First-principles data

SrHf₂Pt₂ (space group I4/mmm, tetragonal) by DFT-r2SCAN -> E_form -0.92 eV atom⁻¹
SrCrTeO₆ (space group P312, trigonal) by DFT-r2SCAN -> E_form -2.06 eV atom⁻¹